Simulation summary

formula	symmetry	case	theory	remark	result
LaGa$_2$ (10$\bar{1}$2) on hexagonal NbN (10$\bar{1}$0)	-	-	r2SCAN+rVV10	-	interface separation energy 1.83 J m-2; shortest distance across the interface 2.39 Å; interfacial contact potential -3.00 eV
Na$_2$PmHoSe$_4$	P2/m	-	HSE06	4f levels left out	calculated bandgap energy 2.54 eV
CuAuIn$_4$	P4/mmm	-	HSEsol	-	bulk modulus K 75 GPa
Ba$_2$SeO$_5$	I4mm	-	r2SCAN with independent particles and HSE06's gap, at long wavelengths	-	long-wavelength birefringence in the independent-particle approximation 0.055; long-wavelength refractive index (IPA) 1.80
junction between Ge and Si$_{0.21875}$Ge$_{0.6875}$Sn$_{0.09375}$ on Ge(110)	-	-	HSE06 + SOC	-	conduction band offset (Si$_{0.21875}$Ge$_{0.6875}$Sn$_{0.09375}$ relative to Ge) 0.007 eV; valence band offset (Ge relative to Si$_{0.21875}$Ge$_{0.6875}$Sn$_{0.09375}$) -0.009 eV; calculated energy gap of Ge 0.716 eV; calculated energy gap of Si$_{0.21875}$Ge$_{0.6875}$Sn$_{0.09375}$ 0.714 eV
Tl3AlCr2Se6	C2/m	-	r2SCAN	-	mean net atomic charge of Tl from Bader analysis 0.55 e; mean net atomic charge of Al from Bader analysis 2.21 e; mean net atomic charge of Cr from Bader analysis 1.27 e; mean net atomic charge of Se from Bader analysis -1.07 e
Cu$_{10}$Te$_4$S$_{13}$	Cm	point defect V$_{Cu}$, Wyckoff position 2a at (0, 0, 0), chemical potentials most favourable to the defect	r2SCAN with HSE06 band edges	further charges may be stable	defect formation energy with E$_F$ halfway between the VBM and CBM 0.18 eV
C14H18Cl2N2Pd	P-1	-	r2SCAN+rVV10	-	number of electrons in occupied 2p states per N atom 3.5; centre of gravity of the occupied N 2p states with respect to the top of the valence band -5.35 eV; number of electrons in occupied 1s states per H atom 0.7; centre of gravity of the occupied H 1s states with respect to the top of the valence band -5.55 eV; number of electrons in occupied 4d states per Pd atom 8.7; centre of gravity of the occupied Pd 4d states with respect to the top of the valence band -1.50 eV
beryllium diphosphide	C2/c	point defect V$_{Be}$, Wyck. 8f, x/a = 0.08, y/b = 0.19, z/c = 0.08	HSE06	further charges may be stable	acceptor level (0/−1) above E$_v$ 0.73 eV; acceptor level (0/−1) below E$_c$ 0.82 eV; double acceptor level (−1/−2) above E$_v$ 1.33 eV; double acceptor level (−1/−2) below E$_c$ 0.22 eV
Rb2NaCdF6	Fm-3m	-	r2SCAN	-	orbital-resolved DOS at E$_F$ for Cd 4d (eV⁻¹ per Cd atom) 1.14; orbital-resolved DOS at E$_F$ for F 2p (eV⁻¹ per F atom) 0.81
Sr$_2$Ag$_2$F$_7$	C2/m	-	HSE06	-	calculated minimum direct band gap 1.36 eV
Mn$_3$CoAlGe	P4mm	-	r2SCAN	-	G 36 GPa; Young's modulus 95 GPa
CaPt$_2$O$_6$	P$\bar{3}$1m	-	HSE06	-	calculated E$_g$ (one spin channel) 3.75 eV
BaAu$_2$S$_2$	I4$_1$/amd	-	r2SCAN + SOC	-	relaxation-time-normalized electrical conductivity of the undoped crystal at 900 K 0.00023 ×10¹⁸ per Ω m s
Mg$_2$Ge$_2$As$_3$P	C2	-	r2SCAN	-	formation energy per atom -0.37 eV atom⁻¹
BaNi4O8	R-3m	-	r2SCAN+U	-	maximum local magnetic moment 1.67 Bohr magnetons; saturation magnetisation μ_0M_s 0.00 T; energy gain of the FM state over the most stable alternative spin configuration -2 meV per magnetic atom
potassium tribromide	R$\bar{3}$m	neutral point defect V$_{Br}$ (4-fold site), periodic cell with 32 atoms	DD-RSH-CAM	-	calculated E$_{LUMO}$ − E$_{HOMO}$ 3.924 eV; net spin magnetic moment per cell 1 Bohr magnetons; largest local spin magnetic moment μ$_{spin}$ 0.369 Bohr magnetons
YAuO$_2$	P6$_3$/mmc	-	r2SCAN shifted to the HSE06 gap	-	direct-transition absorption onset at α = 1 × 10⁴ cm⁻¹ 3.65 eV; calculated absorption edge offset above E$_g$ 0.00 eV; direct-transition absorption onset at α = 10 × 10⁴ cm⁻¹ 3.72 eV; optical absorption coefficient for vertical transitions at a wavelength of 589 nm 0.00 per μm; ideal solar cell efficiency for a 0.5 μm thick absorber with direct absorption only 0.7 %
HfNbSi2C4	P3m1	-2.25% biaxial strain in the (0001) plane	optB88-vdW	-	volume 12.4 Å³ per atom
Rb$_3$GdSb$_2$O$_6$	P$\bar{3}$m1	-	r2SCAN	-	total magnetic moment per atom 0.58 μB/atom
TiCo5	Cm	-0.75% biaxial strain in the (010) plane	PBEsol+DMFT	-	maximum dynamically screened moment of a d shell in the paramagnetic state 0.489 Bohr magnetons; largest instantaneous d-shell magnetic moment 1.625 Bohr magnetons; mass enhancement m*/m 1.749
Cd$_2$GeS$_4$	I$\bar{4}$2m	-	r2SCAN+rVV10	-	electron band mass 0.26 m0
HfMoAl$_6$	P4/mmm	-	r2SCAN	-	bulk modulus K 131 GPa
MgCoNi$_2$B	P4/mmm	-	PET-OMat-S (machine-learned potential)	-	bulk modulus K 162 GPa